Simulation summary

AgB4O6F (space group C2) by DFT (r2SCAN) (remark: signs depend on the cell's orientation) -> ionic contribution to the Pockels coefficient r22 0.62 pm/V, ionic contribution to the Pockels coefficient r61 -0.53 pm/V, ionic contribution to the Pockels coefficient r12 -0.16 pm/V, ionic contribution to the Pockels coefficient r43 -0.52 pm/V, ionic contribution to the Pockels coefficient r63 0.28 pm/V, ionic contribution to the Pockels coefficient r52 0.11 pm/V
hexagonal Sr₃Ca₃As₄P₂ (space group P6̄2m) by r2SCAN and r2SCAN+rVV10 (remark: signs depend on the cell's orientation) -> ionic contribution to the Pockels coefficient r11 0.17 pm/V
trigonal Mg₅Te₄S (space group P3m1) by r2SCAN and r2SCAN+rVV10 (remark: signs depend on the cell's orientation) -> ionic contribution to the Pockels coefficient r33 -1.92 pm/V, ionic contribution to the Pockels coefficient r13 0.10 pm/V, ionic contribution to the Pockels coefficient r51 0.31 pm/V, ionic contribution to the Pockels coefficient r22 0.02 pm/V
tetragonal Ca₄As₂S (space group I4̄2d) by DFT (r2SCAN) (remark: signs depend on the cell's orientation) -> ionic contribution to the Pockels coefficient r63 -0.89 pm/V, ionic contribution to the Pockels coefficient r41 -0.89 pm/V
monoclinic Ag₄HgGe₂S₇ (space group Cc) by DFT (r2SCAN) (remark: signs depend on the cell's orientation) -> ionic contribution to the Pockels coefficient r33 9.15 pm/V, ionic contribution to the Pockels coefficient r21 1.94 pm/V, ionic contribution to the Pockels coefficient r62 1.48 pm/V, ionic contribution to the Pockels coefficient r51 -1.22 pm/V, ionic contribution to the Pockels coefficient r13 -0.72 pm/V, ionic contribution to the Pockels coefficient r23 1.70 pm/V
C14H20Cl2N2Na2O7S2 (space group C2) by r2SCAN and r2SCAN+rVV10 (remark: signs depend on the cell's orientation) -> ionic contribution to the Pockels coefficient r43 -0.46 pm/V, ionic contribution to the Pockels coefficient r32 -0.18 pm/V, ionic contribution to the Pockels coefficient r41 0.38 pm/V, ionic contribution to the Pockels coefficient r22 -0.17 pm/V, ionic contribution to the Pockels coefficient r61 -0.05 pm/V, ionic contribution to the Pockels coefficient r63 0.05 pm/V
Hf2TiPt4Sb4 (space group I-42m) by DFT (r2SCAN) (remark: signs depend on the cell's orientation) -> ionic contribution to the Pockels coefficient r41 -0.55 pm/V, ionic contribution to the Pockels coefficient r63 -0.58 pm/V